Formula & Space group & Case & Functional & Remark & Result & experimental value \\
\hline
BaAgAl6 & P4/mmm & - & r2SCAN & - & worst-axis resistivity scaling figure of merit ρ$_0$ × λ 39.7 ×10⁻¹⁶ Ω m² & - \\
tetragonal AgGe$_4$Te$_5$ & I4/mmm, #139 & - & r2SCAN+rVV10 & - & real part of the dielectric function at 633 nm -26; ε″(633 nm) 42 & - \\
monoclinic yttrium oxide hydroxide & - & free carriers (electrons) & HSE06 + SOC & - & thermoelectric power at 300 K and a carrier density of 1e+18 cm⁻³ -402 uV/K; thermoelectric power at 300 K and a carrier density of 1e+19 cm⁻³ -212 uV/K; thermoelectric power at 300 K and a carrier density of 1e+20 cm⁻³ -69 uV/K; thermoelectric power at 300 K and a carrier density of 1e+21 cm⁻³ -35 uV/K & - \\
vertical WTeSe/MoS$_2$ heterostructure of monolayers & - & - & r2SCAN+rVV10 with HSE06 band edges & this method failed a lab check: barrier for holes & valence-band offset (MoS$_2$ minus WTeSe) -0.825 eV & - \\
orthorhombic MnTaS$_4$ & Pmn2$_1$, #31 & - & r2SCAN+rVV10 & - & ω$_p$ 2.18 eV; r.m.s. Fermi speed 3.44 ×10⁵ m/s; product of electrical resistivity ρ and carrier mean free path λ 39.3 ×10⁻¹⁶ Ω m²; minimum plasma frequency 0.40 eV; ω$_p$,max 3.52 eV; best-axis ρλ 15.7 ×10⁻¹⁶ Ω m² & - \\
Cd3BeS4 & I-42m & - & r2SCAN & - & average electron effective mass 0.22 m_e & - \\
ZrSeTe & - & neutral V$_{\mathrm{Zr}}$ in a sheet, 36 atoms per supercell, pure elements as reference & HSE06 & doubtful: it includes the strain energy of another functional's geometry & E$_f$ 4.98 eV & - \\
rhombohedral Fe$_2$Ir$_2$Pd$_3$ & R3m, #160 & - & HSE06 & - & total magnetic moment per atom 1.25 μB/atom & - \\
monoclinic Hf$_5$TiC$_6$ & C2/m, #12 & - & phonons alone in r2SCAN, at 300 K & - & electron MFP at 300 K from r²SCAN 20.6 nm & - \\
Th3P4-type trihafnium tetranitride & - & - & HSE06+D3 & - & bulk modulus K 267 GPa & bulk modulus = 227 GPa (cubic (c-Hf3N4)) \\
francisite-type BiCu$_3$O$_2$(SeO$_3$)$_2$I & - & - & r2SCAN+rVV10 & - & m(I) 0.04 Bohr magnetons & - \\
hexagonal Ti$_4$SnGeN$_2$ & P-6m2, #187 & - & r2SCAN & - & ε$_2$^inter(3 eV) 12; ε$_2$^inter(5 eV) 9.3 & - \\
cubic Y$_3$InO & Pm-3m, #221 & - & r2SCAN & - & density 6.08 g/cm³; energy above the convex hull of competing phases 15 meV atom⁻¹; cohesive energy 5.09 eV/atom; N(E$_F$) 0.58 per eV per atom & - \\
defect chalcopyrite mercury gallium sulfide & - & - & r2SCAN & - & hydrogenic donor binding energy 26.4 meV; effective donor Bohr radius a$_D$ 24.3 Å; total (electronic + ionic) dielectric constant ε$_0$ for screening of a point charge 11.2 & - \\
orthorhombic Mo$_2$CSi & Pmn2$_1$, #31 & - & vdW-DF3-opt2 & - & V/N 12.8 A^3/atom & - \\
K3Cr(OH)6 & R-3c & - & r2SCAN+U & - & mean Cr spin magnetic moment including the spin polarization it induces 3 Bohr magnetons & - \\